{"formula": "AlB2", "sg": "P6/mmm, No. 191", "xc": "r²SCAN", "ratio of absorption cross-section to particle volume for a small sphere suspended in water at wavelengths of 400 to 700 nm [μm²/μm³]": 36, "ratio of absorption cross-section to particle volume for a small sphere suspended in water at wavelengths of 700 to 1350 nm [μm²/μm³]": 1.9}
{"formula": "BaSr2Au6", "sg": "P6/mmm, No. 191", "xc": "r²SCAN", "ratio of absorption cross-section to particle volume for a small sphere suspended in water at wavelengths of 400 to 700 nm [μm²/μm³]": 22, "ratio of absorption cross-section to particle volume for a small sphere suspended in water at wavelengths of 700 to 1350 nm [μm²/μm³]": 14}